Simulation summary

Zr15YO12N13 (space group R3)
functional: DFT (r2SCAN)
unit cell volume (hexagonal axes): 1589 Å³
number of formula units Z: 3

Al5Tl2 (space group C2/m)
functional: DFT (LDA)
unit cell volume (14 atoms): 282.7 Å³

PbRhTiLi (space group F-43m)
functional: PBEsol+SOC
unit cell volume: 251.2 Å³
number of formula units Z: 4

ZrHfSeO5 (space group Pm)
functional: HSE06+D3
unit cell volume (8 atoms): 107.2 Å³

W2AlCuO8 (space group P2)
functional: MACE-MPA-0 (machine-learned potential)
unit cell volume (Z = 1): 132.6 Å³

PuTlO (space group P4/nmm)
functional: DFT (r2SCAN)
unit cell volume: 131.8 Å³
number of atoms in the cell: 6

Sr5Se4Te (space group I4/m)
functional: DFT (r2SCAN)
unit cell volume: 644.9 Å³
number of formula units Z: 2
volume per atom: 32.24 Å³

InGa3AlSb5 (space group R3m)
functional: DFT (PBE)
unit cell volume (hexagonal axes): 940.6 Å³
number of formula units Z: 3

wurtzite MgS
functional: r2SCAN+rVV10
unit cell volume (Z = 2): 90.02 Å³

MoNbSe4 (space group P-6m2)
functional: r2SCAN+rVV10
unit cell volume (6 atoms): 129.5 Å³

Si2H6BrCl (space group P-1)
functional: r2SCAN+D4
unit cell volume (20 atoms): 338.2 Å³
volume per atom: 16.91 Å³

CdHgZn2S4 (space group Aem2)
functional: hybrid DFT (HSE06)
unit cell volume: 725.0 Å³
number of atoms in the cell: 32

CrPO4 (space group I41md)
functional: r2SCAN+U
unit cell volume (24 atoms): 210.7 Å³
volume per atom: 8.780 Å³

ZrNi6Ga (space group P4/mmm)
functional: DFT (r2SCAN)
unit cell volume (8 atoms): 95.36 Å³
volume per atom: 11.92 Å³

Hf3O2S4 (space group C2/m)
functional: r2SCAN+rVV10
unit cell volume: 340.6 Å³
number of atoms in the cell: 18
volume per atom: 18.92 Å³

Ti4Cu3YO12 (space group Im-3)
functional: DFT (r2SCAN)
unit cell volume: 406.0 Å³
number of formula units Z: 2